Computed values

| Compound | Symmetry | Theory | Net magnetic moment [μB per formula unit] |
|---|---|---|---|
| C16 Zr₂Ni | I4/mcm, No. 140 | revPBE | 0.00 |